Simulation summary

SrPd8P2 (space group C2/m) / r2SCAN / electric field gradient (EFG) Vzz at strontium nuclei: -2.55 ×10²¹ V/m² / EFG asymmetry parameter η at the Sr site: 0.01 / abs(CQ) for Sr: 18.8 MHz / highest nuclear quadrupole resonance frequency of strontium: 3.13 MHz / electric field gradient (EFG) Vzz at phosphorus nuclei: 2.74 ×10²¹ V/m² / EFG asymmetry parameter η at the P site: 0.93
monoclinic BaCu3Zn9 (space group C2/m) / r2SCAN / unscreened Drude plasma frequency ħω_p: 5.04 eV / minimum unscreened ħω_p over polarizations: 4.69 eV / lowest plasmon energy: 11.55 eV / plasmonic figure of merit −ε′/ε″ at 633 nm: 0.66 / percentage of solar radiation absorbed by an opaque slab: 26 % / VLT (10 nm film): 19 %
monoclinic AgAuTe2 (space group C2/m) / r2SCAN+rVV10 / volume-normalized absorption cross section of a small nanosphere in water (400–700 nm): 26 μm²/μm³ / volume-normalized absorption cross section of a small nanosphere in water (700–1350 nm): 3.0 μm²/μm³
orthorhombic Ba2SnGeSe5 (space group Cmc21) / r2SCAN+rVV10 / elastic stiffness constant C11: 77.8 GPa / elastic stiffness constant C12: 31.0 GPa / elastic stiffness constant C13: 36.9 GPa / elastic stiffness constant C22: 46.0 GPa / elastic stiffness constant C23: 25.1 GPa / elastic stiffness constant C33: 42.9 GPa
trigonal V2Os (space group P-3m1), fixed Nb2Os cell / SevenNet-l3i5 (machine-learned potential) / frequency of the lowest Γ-point optical mode (negative values denote imaginary frequencies): -131.1 1/cm
monoclinic Ba12CoMo11O48 (space group C2) / r2SCAN+U (remark: the magnetic order is undecided) / highest magnetic moment on any atom: 0.53 μ_B / spontaneous magnetization: 0.01 T / E(lowest non-FM order) − E(FM): 0.0 meV per magnetic atom
LiNbIrAl (space group P-42m) / WC (remark: doubtful: it includes the strain energy of another functional's geometry) / E − E(F-43m ordering): 128.2 meV atom⁻¹
triclinic C15H18FeLiN (space group P-1) / r2SCAN+rVV10 shifted to the HSE06 gap / principal index of refraction at λ = 589 nm with vibration direction 34° from c: 1.74 / 589 nm refractive index along an indicatrix axis inclined at 19° to b: 1.75 / refractive index at 589 nm in a direction 30° from the a axis: 1.86
ε-NiIn (space group P6/mmm) / r2SCAN / ρa(300 K): 25 uOhm cm / electrical resistivity along the c axis at 300 K: 3.5 uOhm cm
Nb5C4O (space group R-3m) / r2SCAN / cell volume per atom: 11.3 Å³/atom
orthorhombic Ga2Al2PSb3 (space group Pmm2) / PBEsol / cell volume per atom: 26.5 Å³/atom
tetragonal Y2FeIr4P3 (space group P-4m2) / r2SCAN / density of states at the Fermi level: 0.21 per eV per atom
Sc8PtZn2 (space group C2/m) / r2SCAN / density of states at the Fermi level: 0.85 per eV per atom
W2Te3Se (space group Pm), at 600 K / r2SCAN+rVV10 / median group velocity of heat-carrying phonons along the direction of lowest thermal conductivity: 0.90 km/s / median τph (heat carriers, lowest-κ direction): 57 ps
stannite Cu2ZnSiTe4, 600 K / r2SCAN+rVV10 / cutoff frequency for 50% of the phonon heat transport: 34 1/cm / cutoff frequency for 90% of the phonon heat transport: 77 1/cm
cubic Ba2RuInO6 (space group Fm-3m) / PBEsol (remark: not the ground state) / frequency of the lowest Γ-point optical mode (negative values denote imaginary frequencies): -44.42 1/cm